Simulation summary

V$_2$AlC (vanadium aluminum carbide) (space group R3m, No. 160) / DFT-r2SCAN / unit cell volume (hexagonal axes, Z = 3) 142.0 Å³
Ba$_2$RuZnN (barium ruthenium zinc nitride) (space group P4/mmm, No. 123) / GAM / unit cell volume (Z = 1) 134.3 Å³ / volume per atom 26.85 Å³
K$_5$Cl$_3$Br$_2$ (space group R-3m, No. 166) / DFT-PBEsol / conventional cell volume (hexagonal axes) 969.2 Å³ / number of formula units Z 3 / volume per atom 32.31 Å³
Hf-Ti-Mo-Au compound HfTiMoAu (space group P4mm, No. 99) / DFT (LDA) / unit cell volume 66.62 Å³ / number of formula units Z 1
C15H30O4 (space group P1) / r2SCAN+rVV10 / cell volume V (Z = 1) 355.2 Å³
Ga$_3$BAs$_4$ (space group I-42m, No. 121) / DFT-r2SCAN / conventional cell volume 322.2 Å³ / number of atoms in the cell 16 / volume per atom 20.14 Å³
Zr$_2$Ir$_2$BiSb (zirconium iridium bismuth antimonide) (space group P-4m2, No. 115) / DFT-r2SCAN / cell volume 130.2 Å³ / number of atoms in the cell 6 / volume per atom 21.70 Å³
IrAsSe (space group P213) / DFT-r2SCAN / cell volume 213.0 Å³ / number of formula units Z 4
CsKGe$_2$F$_6$ (space group Pm, No. 6) / DFT-HSE06 / unit cell volume 219.3 Å³ / number of formula units Z 1
AgTa3O8 (space group P-1) / DFT-PBEsol / unit-cell volume (24 atoms) 336.0 Å³ / volume per atom 14.00 Å³
Mg-Y-Tl compound MgYTl (space group P-62m, No. 189) / MACE-MPA-0 (machine-learned potential) / volume of the conventional unit cell 232.3 Å³ / number of atoms in the cell 9
Cs-Au compound CsAu (space group I4$_1$md, No. 109) / DFT-r2SCAN / cell volume 371.8 Å³ / number of formula units Z 4 / volume per atom 46.47 Å³
theta-TaN / DFT-PBEsol / unit-cell volume (2 atoms) 21.31 Å³
CuAgIn$_2$S$_4$ (copper silver indium sulfide) (space group I-4, No. 82) / DFT-r2SCAN / volume of the conventional unit cell (16 atoms) 365.4 Å³
NaBaFeH$_7$ (sodium barium iron hydride) (space group C222$_1$, No. 20) / DFT-r2SCAN / unit cell volume 455.2 Å³ / number of atoms in the cell 40
TlBI4 (space group I-4) / DFT-r2SCAN / cell volume 464.9 Å³ / number of formula units Z 2 / volume per atom 38.74 Å³
Zn8Ga (space group P-31m) / DFT-r2SCAN / unit cell volume (9 atoms) 135.0 Å³
Ag$_3$Al$_2$GaS$_6$ (silver aluminum gallium sulfide) (space group P31m, No. 157) / optB86b-vdW / unit cell volume (Z = 1) 221.7 Å³ / volume per atom 18.47 Å³
Ba-Sr-Hg compound BaSr$_2$Hg$_3$ (space group P-3m1, No. 164) / PBEsol+D3(BJ) / unit cell volume (Z = 1) 179.6 Å³ / volume per atom 29.93 Å³
rhombohedral ErOF / DFT-r2SCAN / volume of the unit cell (hexagonal axes, 18 atoms) 232.1 Å³ / volume per atom 12.89 Å³
CdMg$_3$SeTe$_3$ (space group Pmm2, No. 25) / DFT-PBEsol / unit cell volume 254.5 Å³ / number of formula units Z 1
Sn$_5$SeS$_4$ (space group I4/mmm, No. 139) / r2SCAN+rVV10 / volume of the conventional unit cell 494.0 Å³ / number of formula units Z 2 / volume per atom 24.70 Å³
Ir-Pt-Be-Ga compound Ir$_7$PtBe$_2$Ga$_6$ (space group P4mm, No. 99) / DFT-r2SCAN / unit-cell volume (Z = 1) 210.9 Å³
LaRhSb (lanthanum rhodium antimonide) (space group P-62m, No. 189) / DFT-PBE / unit cell volume (Z = 3) 213.4 Å³ / volume per atom 23.71 Å³